formula	space group	system	functional	remark	refractive index n	Δn	expt.
Ba(N3)2	P21/m, #11	at the r2SCAN+rVV10 geometry	r²SCAN	of the electrons alone, at long wavelengths	1.73	0.315	-
rock-salt AgCl	Fm-3m, #225	at the r2SCAN geometry	GGA-PBEsol	on the structure from r²SCAN, of the electrons alone, at long wavelengths	2.31	0.000	refractive index 2.0965 (at 500 nm, 297.05 K)